GdNbO4 (space group C2/c, No. 15) / r2SCAN / net magnetisation: 0.00 μB per formula unit